First-principles data

crystal & space group & theory & remark & result \\
\hline
24R-carborundum & R3m, No. 160 & MEAM (force field) & - & unit-cell volume (hexagonal axes, 48 atoms) 497.0 Å³ \\
Si & I4/mmm & DFT (PBE) & - & cell volume V (2 atoms) 29.11 Å³ \\
Ce$_3$Cr$_2$N$_6$ & I4/mmm, No. 139 & r2SCAN meta-GGA & - & unit cell volume (Z = 2) 275.4 Å³ \\
TiMnTe8 & P422 & r2SCAN meta-GGA & doubtful & conventional cell volume (Z = 1) 310.9 Å³ \\